| Formula | Space group | System | Theory | Result |
|---|---|---|---|---|
| ordered Ga0.5Al0.5N | P4/mmm | external pressure of 6 GPa | r2SCAN meta-GGA | lattice constant a 2.903 Å; lattice constant c 4.110 Å; density 5.979 g/cm³; mean distance to the nearest neighbour 2.053 Å; shortest distance from N to its first shell of neighbours 2.053 Å; longest distance from N to its first shell of neighbours 2.055 Å |
| UGeO4 | I41/a | - | HISS | net magnetic moment 0.33 μB per atom |